| formula | space group | functional | result |
|---|---|---|---|
| trigonal In3SCl7 | P3m1, no. 156 | r²SCAN+rVV10 | E_hull 17 meV per atom; atomization energy per atom 3.18 eV atom⁻¹; crystallographic density Dx 3.69 g/cm³ |
| TaNiTe2 | P21/c | r²SCAN+rVV10 | size of the Ta NMR quadrupolar coupling CQ 1336 MHz; highest-frequency Ta NQR line 285 MHz |